GW (G0W0 from r2SCAN) gives Cu2InAlSe4 (I-4, No. 82) a QP renormalization factor Z_VBM of 0.69 and a quasi-particle pole strength at the conduction band bottom of 0.77. GW (G0W0 from r2SCAN) gives LaCuTeS (P21/c, No. 14) a QP renormalization factor Z_VBM of 0.74 and a quasi-particle pole strength at the conduction band bottom of 0.76. GW (G0W0 from r2SCAN) predicts that Sr3Ti2VO9 (C2/m, No. 12) has a QP renormalization factor Z_VBM of 0.68 and a quasi-particle pole strength at the conduction band bottom of 0.70. GW (G0W0 from r2SCAN) gives BaNi4O8 (R-3m, No. 166) a QP renormalization factor Z_VBM of 0.55 and a quasi-particle pole strength at the conduction band bottom of 0.65.